Calculated properties

## WMo3S8 [P-6m2]
GFN1-xTB (tight binding) results
remark: doubtful: it relaxed to a cell whose proportions differ from the given one's by over 8%
unit cell volume: 210.7 Å³
number of formula units Z: 1

## SrSn2 [R-3m]
r2SCAN+rVV10 results
unit cell volume (hexagonal axes): 893.4 Å³
number of atoms in the cell: 27

## delafossite PtCoO$_{2}$
PET-MAD-S 1.6 (machine-learned potential) results
unit cell volume (hexagonal axes, Z = 3): 122.3 Å³
volume per atom: 10.19 Å³

## RbCuSe [P63/mmc]
HSE06 results
unit cell volume: 160.0 Å³
number of formula units Z: 2

## WPt12Sn3 [P4/mmm]
r2SCAN results
unit cell volume (Z = 1): 257.6 Å³

## NaAgGa2Te4 [I-4]
MACE-MPA-0 (machine-learned potential) results
unit cell volume (Z = 2): 537.2 Å³

## Hf4CN2 [I4/mmm]
LDA results
unit cell volume: 182.0 Å³
number of formula units Z: 2

## rock-salt muriate of potash
PBE+D3 results
unit cell volume (Z = 4): 260.5 Å³
volume per atom: 32.57 Å³